Calculated properties

barium strontium tantalum oxide (Ba3SrTa2O9) (P-3m1) by MACE-MPA-0 (machine-learned potential) => cell volume 241.5 Å³, number of formula units Z 1